First-principles data

Within r2SCAN meta-GGA, LaIr2GaSi (I4mm) is found to have a color coordinate L* of 73, an a* coordinate in CIELAB color space of 2, a color parameter b* of 4 and a CIELAB chroma of 4.